First-principles data

* Sr3EuRhO6 [R-3c]: r²SCAN mean on site force constant (Sr) 113 N/m, mean on site force constant (Eu) 256 N/m, mean on site force constant (Rh) 471 N/m, mean on site force constant (O) 144 N/m
* LiCd2GaS4 [I-42m]: r²SCAN elastic constant (C11) 68.2 GPa, elastic constant (C12) 40.3 GPa, elastic constant (C13) 46.2 GPa, elastic constant (C33) 67.9 GPa, elastic constant (C44) 30.1 GPa, elastic constant (C66) 24.6 GPa
* CaMg3 [P63/mmc]: r²SCAN shear modulus 11.6 GPa, Young's modulus 30.9 GPa, Poisson ratio 0.34, density 1.75 g/cm³, hydrostatic bulk modulus 31.3 GPa, universal anisotropy index 4.4
* MnFe(PO4)2 [P2_1/m]: HSE sizes of the largest moments within atomic spheres (Fe) 4.03 μB, sizes of the largest moments within atomic spheres (Mn) 3.27 μB
* ordered Mg0.25Zn0.75O [Pmn2_1], substitutional lithium on the zinc site (LiZn), 4b position, fractional coordinates 0.25, 0.33, 0.5, optimal growth conditions for forming the defect: r²SCAN with HSE06 band edges (remark: further charges may be stable) formation energy with Fermi level in mid gap 0.84 eV
* (110) Ca2MnF6 surface [P4_2/mnm]: HSE06, as a correction to r²SCAN+U+rVV10 surface ionisation energy by HSE06 7.38 eV, surface electron affinity by HSE06 at the most stable face 1.98 eV
* Be2GeS4 [P-42m]: r²SCAN shear modulus 52 GPa, Young's modulus 126 GPa
* (100) PbCdZn2Se4 surface [I-4], 9.2-Å-thick slab: HISS surface ionization energy 6.4 eV
* K2CeYS4 [P2/m]: r²SCAN+rVV10 energy above hull 7 meV/atom, cohesive energy 5.02 eV/atom, density 3.38 g/cm³
* LaAu2Ga2 [I4/mmm]: r²SCAN states at the Fermi level per eV per atom of its element (La 5d) 0.72, states at the Fermi level per eV per atom of its element (La 4f) 0.11, states at the Fermi level per eV per atom of its element (Au 5d) 0.098, states at the Fermi level per eV per atom of its element (Ga 4s) 0.036, states at the Fermi level per eV per atom of its element (Ga 4p) 0.38
* Sc2WRu5B2 [P4/mbm]: r²SCAN volume 13 Å³ per atom
* Sc2RhGa3 [P6_3/mmc]: r²SCAN field gradient Vzz (Ga) -6.95 ×10²¹ V/m², field gradient's asymmetry (Ga) 0.22, quadrupole coupling size (Ga) 28.8 MHz, highest NQR line (Ga) 14.5 MHz